Computed values

When Si_Hf–V_Hf in hafnon (HfSiO4) is calculated with DFT (r2SCAN) (remark: the host may rearrange around Si_Hf–v_Hf(+2); the host may rearrange around Si_Hf–v_Hf(+1)), the ε(2+/+) − E_v is 0.00 eV.
We ran DFT (r2SCAN) on Rh5Ba2B4 (space group Fmmm, orthorhombic) and found that its interband part of Im ε(ω) at a photon energy of 0.5 eV is 32, its interband part of Im ε(ω) at a photon energy of 0.75 eV is 26, its interband part of Im ε(ω) at a photon energy of 1 eV is 25, its interband part of Im ε(ω) at a photon energy of 1.25 eV is 28, its interband part of Im ε(ω) at a photon energy of 1.5 eV is 22 and its interband part of Im ε(ω) at a photon energy of 2 eV is 16.
We ran r²SCAN+rVV10 on non-crystalline silicon oxynitride (SiO1.854N0.098) (remark: a learned potential made the glass; the cells have voids) and found that its electronic dielectric constant is 2.20 and its ε_s is 3.93.
We ran rev-vdW-DF2 on Na2MgC2O6 (space group R-3, rhombohedral) and found that its calculated lowest direct bandgap is 4.63 eV.
When SbTaO4 (space group I41/a) is calculated with WC, the hole effective mass (harmonic mean over directions) is 1.061 m₀.
When Pa2YNa3Te6 (space group C2/m, monoclinic) is calculated with r²SCAN+rVV10, the absolute value of the spin moment μ_S at the Pa site (SOC included) is 1.31 μB.
We ran r²SCAN and r²SCAN+U on LaCoTeO6 (space group P312) and found that its largest linear electro-optic coefficient is 0.92 pm/V, its maximum n³r is 9.19 pm/V and its maximum electro-optic figure of merit n³r/ε (ε along the field) is 0.66 pm/V.
When CuMgSc (space group P-62m, hexagonal) is calculated with DFT (r2SCAN), the real part of the dielectric function at 633 nm is -11 and the ε_2 at 633 nm is 13.
When Ga2SiO5 (space group Cmcm, orthorhombic) is calculated with DFT (PBEsol), the wavenumber of the lowest-lying optical phonon at the Brillouin zone centre (negative if imaginary) is 60.83 cm-1.
We ran DFT (r2SCAN) on In2BiCaO6 (space group R3, rhombohedral) and found that its energy separation to the next valence band of the same spin is 1.21 eV.
We ran r²SCAN+rVV10 on neutral V_Te in stannite SnCdCu2Te4 (Te-rich) and found that its change in total magnetization is 0.0 μB.
We ran r²SCAN+SOC on CoTa2 (space group I4/mcm, tetragonal) and found that its N(E) within ~0.2 eV of E_F is 0.830 states/eV per atom.